Calculations on a missing oxygen atom in perovskite bismuth indate (Pna21, orthorhombic) (position 4a, x/a = 0.17, y/b = 0.16, z/c = 0.23) with r²SCAN with HSE06 band edges (remark: further charges may be stable) yield a zero phonon line (hole capture at charge 0) of 2.21 eV, a relaxation energy (hole capture at charge 0) of 0.93 eV, a mean phonon energy (hole capture at charge 0) of 37 meV, a lower bound on the Huang Rhys factor (hole capture at charge 0) of 25.4, a classical barrier to nonradiative capture (hole capture at charge 0) of 0.44 eV and an emission peak if radiative (hole capture at charge 0) of 1.28 eV.
With r²SCAN+rVV10 with HSE06 band edges, we obtain for bismuth-site zirconium in bismuth(V) fluoride (BiF5) (I4/m, tetragonal) a zero phonon line (hole capture at charge -1) of 2.79 eV.